Computed values

r²SCAN+rVV10 gives SrPdPtBi2 (P21/m) an electric field gradient V_zz at Sr of 1.58 ×10²¹ V/m², a quadrupole asymmetry parameter for strontium of 0.29, an absolute value of the nuclear quadrupole coupling constant of strontium of 11.6 MHz, a highest pure quadrupole resonance frequency of strontium of 1.92 MHz, an electric field gradient V_zz at Pd of -2.64 ×10²¹ V/m² and a quadrupole asymmetry parameter for palladium of 0.60.

r²SCAN+rVV10 gives LiTl2GdCl6 (P-1) an electric field gradient V_zz at Li of 0.035 ×10²¹ V/m², a quadrupole asymmetry parameter for lithium of 0.04, an absolute value of the nuclear quadrupole coupling constant of lithium of 0.034 MHz, a highest pure quadrupole resonance frequency of lithium of 0.017 MHz, an electric field gradient V_zz at Tl of -6.29 ×10²¹ V/m² and a quadrupole asymmetry parameter for thallium of 0.03.

DFT (r2SCAN) predicts that NbV5Sb2 (P-4m2) has an electric field gradient V_zz at Nb of 3.21 ×10²¹ V/m², a quadrupole asymmetry parameter for niobium of 0.00, an absolute value of the nuclear quadrupole coupling constant of niobium of 24.9 MHz, a highest pure quadrupole resonance frequency of niobium of 4.14 MHz, an electric field gradient V_zz at Sb of -3.32 ×10²¹ V/m² and a quadrupole asymmetry parameter for antimony of 0.15.

DFT (r2SCAN) gives Hf3NiIr2ZnGa2 (Amm2) an electric field gradient V_zz at Ni of 3.68 ×10²¹ V/m², a quadrupole asymmetry parameter for nickel of 0.51, an absolute value of the nuclear quadrupole coupling constant of nickel of 14.4 MHz, a highest pure quadrupole resonance frequency of nickel of 7.53 MHz, an electric field gradient V_zz at Zn of 2.56 ×10²¹ V/m² and a quadrupole asymmetry parameter for zinc of 0.35.